Calculated properties

formula & symmetry & theory & result \\
\hline
Al2Hf7C5 & R-3m & r2SCAN & total spin moment 0.00 μB per formula unit \\
YO2 & P-1 & r2SCAN & net moment 0.3 μB per formula unit \\